{"formula": "Pb2AcFeO6", "sg": "R3", "xc": "r2SCAN+U", "theoretical band-gap energy [eV]": 1.53}